Calculated properties

[r2SCAN] Fe5Cu [No. 65]: site moments (Cu) = 0.12 μB
[r²SCAN+U] Cu2CoO4 [Fd-3m]: site moments (Cu) = 0.99 μB, site moments (Co) = -2.29 μB, site moments (O) = 0.38 μB
[r2SCAN] Na2PuTiSe4 [P2/m]: site moments (Pu) = 4.66 μB, site moments (Ti) = 1.04 μB
[r²SCAN+U] RbNpF6 [No. 148]: site moments (Np) = 1.78 μB
[r2SCAN] V4CrMn5 [No. 123]: site moments (Cr) = -2.96 μB
[r2SCAN] AmB4O8 [No. 15]: site moments (Am) = 4.84 μB
[r²SCAN+U] CsNiOs2O8 [No. 2]: site moments (Ni) = -1.58 μB, site moments (Os) = 0.46 μB
[r2SCAN] MgPdRh2O6 [Cmmm]: site moments (Rh) = 0.42 μB